At the r2SCAN+rVV10 level, Al(001) on ZrO2(210) (polar orthorhombic hafnia structure) shows a film–substrate separation of 2.06 Å.
At the r2SCAN+rVV10 level, Ce(001) on CaF2(110) (fluorite structure) shows a film–substrate separation of 2.83 Å.
At the r2SCAN+rVV10 level, Ag(111) on MgWO4(−111) (wolframite type) shows a film–substrate separation of 2.13 Å.
According to r2SCAN+rVV10, Pb(111) on LaPO4(001) (monazite structure) has a film–substrate separation of 2.50 Å.
At the r2SCAN+rVV10 level, Ag(001) on LaAlO3(11−20) (rhombohedral perovskite structure) shows a film–substrate separation of 2.02 Å.
According to r2SCAN+rVV10, Ta(110) on HfO2(001) (tetragonal zirconia structure) has a film–substrate separation of 1.46 Å.
According to r2SCAN+rVV10, Ta(110) on Nb2O5(100) (B-type pentoxide type) has a film–substrate separation of 1.14 Å.
At the r2SCAN+rVV10 level, Bi(0001) on SnO2(101) (rutile type) shows a film–substrate separation of 2.12 Å.
At the r2SCAN+rVV10 level, Bi(0001) on KTaO3(110) (cubic perovskite type) shows a film–substrate separation of 2.56 Å.
According to r2SCAN+rVV10, Cu3Au(111) on ZrO2(001) (tetragonal zirconia structure) has a film–substrate separation of 2.29 Å.
According to r2SCAN+rVV10, Na(110) on LaAlO3(11−20) (rhombohedral perovskite type) has a film–substrate separation of 1.73 Å.
According to r2SCAN+rVV10, CuPd(110) on Hf-terminated SrHfO3(010) (orthorhombic perovskite type) has a film–substrate separation of 2.09 Å.